Calculated properties

Ni2 Sc5 (C2/c, No. 15), temperature: melting, phases: both by ab initio molecular dynamics (r²SCAN, at a learned potential's melting point) → volume of the solid at the calculated melting point from ab initio molecular dynamics 20.76 Å³ per atom